First-principles data

When Zr3Ir2PdZnGa2 [Amm2] is calculated with r2SCAN, the CIELAB lightness L* is 78, the CIELAB red-green coordinate a* is -2, the b* (CIELAB color) is -1 and the metric chroma C*ab is 2.